- Au₅In (#123): r2SCAN cell volume V (6 atoms) 110.6 Å³, volume per atom 18.43 Å³
- SnSi₃ (#156): PET-OMAD-S (machine-learned potential) cell volume V 93.00 Å³, number of formula units Z 1, volume per atom 23.25 Å³
- Th2MnN3 (C2/m): PBEsol cell volume V 166.6 Å³, number of formula units Z 2
- CdZnS₂ (#115): rev-vdW-DF2 cell volume V 91.36 Å³, number of formula units Z 1, volume per atom 22.84 Å³
- cubic titanium(IV) oxide (#225): SevenNet-0 (machine-learned potential) cell volume V 112.2 Å³, number of atoms in the cell 12
- Ca₂RuH₆ (#225): r2SCAN cell volume V 370.9 Å³, number of formula units Z 4
- BaSrSc₄O₈ (#162): LAK cell volume V 239.4 Å³, number of formula units Z 1
- Sb₆S₂Se₂Te₅ (#12): r²SCAN+D3(BJ) cell volume V 901.7 Å³, number of atoms in the cell 30
- Mn₄NF₅ (#1): r²SCAN+U cell volume V 155.1 Å³, number of formula units Z 1
- BaPbO₂S (#123): MACE-MPA-0 (machine-learned potential) cell volume V (Z = 1) 102.4 Å³
- GeSi3 (R-3m): HSE06 cell volume V (hexagonal axes) 497.5 Å³, number of formula units Z 6
- Pb₃Cd₂Se₅ (#12): PET-MAD-S 1.6 (machine-learned potential) cell volume V 538.6 Å³, number of atoms in the cell 20, volume per atom 26.93 Å³
- chalcopyrite copper indium selenide: PBEsol cell volume V 386.1 Å³, number of formula units Z 4, volume per atom 24.13 Å³
- CaLa31 (Pm-3m): r2SCAN cell volume V 1232 Å³, number of atoms in the cell 32
- chalcostibite CuSbS2 (Pnma): PET-OMat-S+D3(BJ) (machine-learned potential) cell volume V 320.8 Å³, number of formula units Z 4, volume per atom 20.05 Å³
- ScNbRuFe (#216): r2SCAN cell volume V 242.7 Å³, number of formula units Z 4